Computed values

1. orthorhombic CmSeCl (Pnma): r²SCAN cell volume V 283.2 Å³, number of atoms in the cell 12, volume per atom 23.60 Å³
2. tetragonal Pt₂GdSi₂ (P4/nmm): MACE-MPA-0 (machine-learned potential) cell volume V (Z = 2) 176.2 Å³
3. uzonite (As₄S₅): r²SCAN+D3(BJ) unit cell volume (Z = 2) 452.8 Å³
4. tetragonal Bi₄Pd₄Zr₃ (I4̄2m): r²SCAN cell volume V 534.4 Å³, number of atoms in the cell 22
5. hexagonal Fe₁₂Ca₂P₇ (P6̄): r²SCAN volume of the conventional unit cell 273.4 Å³, number of atoms in the cell 21
6. monoclinic ZnCoPF (P2₁/c): r²SCAN+rVV10 cell volume (80 atoms) 954.4 Å³
7. tetragonal NiCu (P4/mmm): WC cell volume 64.99 Å³, number of atoms in the cell 6, volume per atom 10.83 Å³
8. monoclinic KRbCO₃ (C2/c): r²SCAN cell volume V (24 atoms) 393.4 Å³